DFT results

Compound, Space group, System, Theory, Sommerfeld coefficient γ [mJ/(mol K²)], experiment
CuCo5, Cmmm, +1.5% biaxial strain in the (100) plane, PBEsol+DMFT, 173.28, -
monoclinic Al3CoTa4, Cm, -, PBEsol+DMFT, 22.920, -
tetragonal CrFe2Si, I4/mmm, -, PBEsol+DMFT, 39.932, -
monoclinic C4CrHfTi2, C2/m, -, PBEsol+DMFT, 21.024, -
orthorhombic AlLuPd, Pnma, -, PBEsol+DMFT, 2.988, -
tetragonal Al3Co4Ge, P4/mmm, -1% isotropic strain within the (001) plane, PBEsol+DMFT, 26.000, -
monoclinic Mo6Nb2W, C2/m, "(001) slab, 9.8 Å slab", PBEsol+DMFT, 18.864, -
hexagonal AgCu2InNi2, P-6m2, -, PBEsol+DMFT, 11.814, -
A15 Fe, -, -, PBEsol+DMFT, 37.55, Fe (phase not stated): Sommerfeld coefficient 5 mJ/(mol K²) (1 to 20 K)
TiNi3Al2, P4/mmm, -, PBEsol+DMFT, 14.676, -
tetragonal Ba2CoCuN, P4/mmm, -, PBEsol+DMFT, 19.465, -
PdNi2, P-3m1, -, PBEsol+DMFT, 74.40, -
tetragonal AlPd2SrTi, I-4m2, -, PBEsol+DMFT, 22.635, -
CrMo3Ru2, R-3m, -, PBEsol+DMFT, 8.688, -
tetragonal NiPt2Sn, P4/mmm, -, PBEsol+DMFT, 4.068, -
tetragonal B2FeIrSr, I-4m2, -, PBEsol+DMFT, 15.575, -
orthorhombic CuO3Sr2, Immm, -, PBEsol+DMFT, 2.748, -
orthorhombic Al3Fe4Ni, Cmmm, -, PBEsol+DMFT, 39.728, -
tetragonal Hf2N2NbTa, P4mm, -, PBEsol+DMFT, 7.272, -
orthorhombic Ni2SnZr2, Cmmm, "under biaxial strain of +1.5% in the (010) plane, other dimensions fixed", PBEsol+DMFT, 8.220, -
NiGaGe, P4/nmm, -, PBEsol+DMFT, 2.817, -
tetragonal Mn3Ni, I4/mmm, -, PBEsol+DMFT, 27.420, -
rhombohedral Fe3Sn2, R-3m, under 6 GPa, PBEsol+DMFT, 102.80, -
tetragonal CrO4Pb2, I4/mmm, -, PBEsol+DMFT, 38.892, -